DFT results

ZnCdSi2As4 [I-4, no. 82], (100) facet, As termination above As and CdZnSi2, from the bulk band edges / hybrid DFT (HSE06) / surface electron affinity 3.62 eV
Ba3P4 [Fdd2, no. 43] / HSE06 + spin-orbit coupling / thermoelectric power of the undoped crystal parallel to the a axis at 600 K -168 μV/K / thermoelectric power of the undoped crystal parallel to the a axis at 900 K -67 μV/K / intrinsic Seebeck coefficient along the b axis at 600 K -398 μV/K / intrinsic Seebeck coefficient along the b axis at 900 K -462 μV/K / Seebeck coefficient Sc of the undoped material at 600 K -292 μV/K / Seebeck coefficient Sc of the undoped material at 900 K -383 μV/K
Cr2AuAgSe4 [P-6m2, no. 187] / DFT (r2SCAN) / K/G 3.72 / longitudinal speed of sound 3.67 km/s / transverse sound velocity 1.64 km/s / Debye-averaged speed of sound 1.85 km/s / Debye temperature TD 194 K / minimum lattice contribution to the thermal conductivity 0.48 W/mK
tetragonal AgInSe2(110) on a cubic CuI(110) substrate / r2SCAN+rVV10 with HSE06 band edges (remark: not checked against measurements) / VBM of AgInSe2 relative to CuI -0.28 eV / CBM of AgInSe2 relative to CuI -1.96 eV